Ti2CdN (No. 12); r²SCAN; cell volume V (16 atoms): 227.4 Å³
α-NaVO3 (C2/c); HSEsol; cell volume V: 550.4 Å³; number of formula units Z: 8; volume per atom: 13.76 Å³
MoCu (No. 123); r²SCAN; cell volume V (2 atoms): 27.13 Å³; volume per atom: 13.57 Å³
Co3NiCu10 (No. 5); MACE-MPA-0 (machine-learned potential); cell volume V: 326.4 Å³; number of atoms in the cell: 28
ordered Hf0.5Zr0.5O2 (No. 88); r²SCAN; cell volume V: 268.7 Å³; number of atoms in the cell: 24; volume per atom: 11.20 Å³
MnFe4 (No. 69); r²SCAN; cell volume V (20 atoms): 242.0 Å³
Ba3GeO (No. 62); r²SCAN; cell volume V: 621.0 Å³; number of formula units Z: 4; volume per atom: 31.05 Å³
Pb3Sn2S5 (No. 12); GGA-PBEsol; cell volume V: 498.3 Å³; number of formula units Z: 2; volume per atom: 24.91 Å³
AGGS (No. 82); r²SCAN; cell volume V (14 atoms): 318.4 Å³; volume per atom: 22.74 Å³
Cs2SnGeBr6 (No. 160); r²SCAN+rVV10; cell volume V (hexagonal axes): 1085 Å³; number of formula units Z: 3; volume per atom: 36.16 Å³
C2H4N2O2 (No. 14); rVV10; cell volume V (Z = 2): 176.3 Å³
silicon mononitride (No. 58); PET-MAD-S 1.6 (machine-learned potential); cell volume V (Z = 4): 99.69 Å³
Y3GaO (No. 63); r²SCAN; cell volume V: 423.1 Å³; number of formula units Z: 4
chalcopyrite silver indium selenide; PET-OMAD-S (machine-learned potential); cell volume V (Z = 4): 437.0 Å³
NaCuTe (No. 215); r²SCAN; cell volume V (Z = 4): 394.1 Å³
silver chloride (No. 194); GFN1-xTB (tight binding); cell volume V: 103.5 Å³; number of atoms in the cell: 4; volume per atom: 25.86 Å³
Ca6Rh2Pd (No. 71); r²SCAN; cell volume V (36 atoms): 964.1 Å³
KLa3P2S2 (No. 166); r²SCAN+rVV10; cell volume V (hexagonal axes): 676.8 Å³; number of formula units Z: 3
Fr4CdAs2 (R-3m); r²SCAN+rVV10; cell volume V (hexagonal axes, Z = 3): 1023 Å³; volume per atom: 48.71 Å³
LaRhPtGeSi (No. 129); r²SCAN; cell volume V: 185.0 Å³; number of formula units Z: 2
La2Co2I (No. 187); PET-OMat-S (machine-learned potential); cell volume V: 128.3 Å³; number of atoms in the cell: 5
Mg3ZnGe2Si2N8 (P1); GGA-PBE; cell volume V (16 atoms): 181.7 Å³
BaAl2PtAu (No. 107); GGA-PBEsol; cell volume V (Z = 2): 215.8 Å³
VNb3 (No. 123); WC; cell volume V: 66.06 Å³; number of formula units Z: 1
NaCa4B3N6 (No. 229); r²SCAN+rVV10; cell volume V (Z = 2): 372.7 Å³; volume per atom: 13.31 Å³
silver gallium telluride (No. 115); r²SCAN; cell volume V: 122.7 Å³; number of formula units Z: 1
lanthanum iodide (No. 148); PBE+D3(BJ); cell volume V (hexagonal axes): 1107 Å³; number of formula units Z: 6
CsCoTe2 (No. 2); r²SCAN+rVV10; cell volume V: 571.0 Å³; number of atoms in the cell: 16
LaAgAs (No. 194); r²SCAN; cell volume V (6 atoms): 143.5 Å³; volume per atom: 23.91 Å³
In3PAs2 (No. 119); r²SCAN; cell volume V: 330.6 Å³; number of atoms in the cell: 12
FePtO4 (Imm2); HSE; cell volume V (Z = 4): 232.3 Å³
MnNi7 (No. 225); r²SCAN+rVV10; cell volume V (Z = 4): 343.0 Å³; volume per atom: 10.72 Å³